First-principles data

When Sn on Bi's site in Ba2BiTaO6 [C2/m] is calculated with r²SCAN with HSE06 band edges (remark: The perfect crystal gains by a distortion that a defect or a carrier set off in another calculation, so it is probably unstable at 0 K, and these numbers are for the undistorted form), the transition level above valence band (+1/-1) is 2.55 eV and the transition level below conduction band (+1/-1) is 0.98 eV.

We ran PBE0 on the Ca-vacancy pair (CaHf–VO) in monoclinic hafnium dioxide [P2$_1$/c, monoclinic] and found that its transition level above valence band (0/-1) is 4.68 eV and its transition level above valence band (-1/-2) is 5.32 eV.